First-principles data

1. RhS<sub>3</sub>TlU (Cmcm): r2SCAN formation energy from the elements -1.10 eV/atom
2. Fe<sub>2</sub>NiPt<sub>6</sub> (Fmmm): r2SCAN+SOC magnetic hardness parameter √(K/(μ₀M_s²)) 1.66, BH_max limit 161 kJ/m³, total spin magnetisation (μ₀M_spin) 0.90 T
3. AlF<sub>6</sub>InMg (P312): r2SCAN Fröhlich polaron constant α of conduction electrons 7.69, hole Fröhlich coupling constant 9.94, average LO phonon energy 30 meV
4. InSiTe3 (P-31m): HSE06+D3 lattice parameter a 7.049 Å, unit-cell parameter c 7.304 Å, mass per unit volume 5.554 g/cc, mean nearest-neighbour distance 2.561 Å, avg. interlayer spacing 7.304 Å